DFT (r2SCAN) predicts that BiCu3S4 [Pmn21] has a volume of the unit cell (16 atoms) of 322.6 Å³ and a volume per atom of 20.16 Å³.

HSE12s predicts that TiNi$_2$Al$_5$ intermetallic [I4/mmm] has a unit cell volume of 217.6 Å³ and a number of formula units Z of 2.